DFT-PBEsol predicts that Li6YLuAs4 (space group C2/m) (+2% biaxial strain in the (100) plane) has a lowest optical phonon at the zone centre (negative if imaginary) of 80.35 cm⁻¹.
DFT-HSE06 predicts that PdIn2 (space group Fm-3m) has a lowest optical phonon at the zone centre (negative if imaginary) of 127.0 cm⁻¹.
DFT-r2SCAN gives Hf2WNi (space group P4/mmm) (fixed Ti2WNi cell) a lowest optical phonon at the zone centre (negative if imaginary) of 107.1 cm⁻¹.
DFT-PBEsol gives In5AlN4As2 (space group P3m1) a lowest optical phonon at the zone centre (negative if imaginary) of 21.73 cm⁻¹.
rVV10 predicts that Sn2PtS3Se3 (space group P3m1) (-2.4% uniaxial strain parallel to [0001]) has a lowest optical phonon at the zone centre (negative if imaginary) of 25.75 cm⁻¹.
DFT-r2SCAN predicts that Sc2Ru4BCSi2 (space group Amm2) (on the lattice of Sc2Co4BCSi2) has a lowest optical phonon at the zone centre (negative if imaginary) of 100.7 cm⁻¹.
DFT-r2SCAN gives BaSr2Cd (space group I4/mmm) (fixed BaSr2Zn cell) a lowest optical phonon at the zone centre (negative if imaginary) of 42.67 cm⁻¹.
DFT-PBEsol predicts that Mg2CdZnSe4 (space group P-4m2) ((110) plane strained biaxially by +2%, remaining dimensions unchanged) has a lowest optical phonon at the zone centre (negative if imaginary) of 42.28 cm⁻¹, a mean electronic relative permittivity of 6.031 and a long-wavelength refractive index (mean over directions) of 2.456.
DFT-HSE06 predicts that Sc3AlO (space group P63/mmc) has a lowest optical phonon at the zone centre (negative if imaginary) of 106.7 cm⁻¹.
DFT-r2SCAN predicts that GaAl4BAs6 (space group Cm) has a lowest optical phonon at the zone centre (negative if imaginary) of 65.77 cm⁻¹.
Stillinger-Weber (force field) predicts that Hg3SSe2 (space group Cmc21) has a lowest optical phonon at the zone centre (negative if imaginary) of 48.13 cm⁻¹.
MACE-MPA-0 (machine-learned potential) predicts that CaIr2O6 (space group P-31m) has a lowest optical phonon at the zone centre (negative if imaginary) of 127.5 cm⁻¹.
MACE-MPA-0 (machine-learned potential) predicts that Mg3Zn3Se2Te4 (space group P3m1) has a lowest optical phonon at the zone centre (negative if imaginary) of 24.80 cm⁻¹.
DFT-PBEsol gives CSi3 (space group P3m1) a lowest optical phonon at the zone centre (negative if imaginary) of 66.96 cm⁻¹.
PET-OMAD-S (machine-learned potential) predicts that HfZnIn2 (space group P4/mmm) has a lowest optical phonon at the zone centre (negative if imaginary) of 106.8 cm⁻¹.
DFT-HSE06 gives Y2ScMg (space group P4mm) a lowest optical phonon at the zone centre (negative if imaginary) of 95.91 cm⁻¹.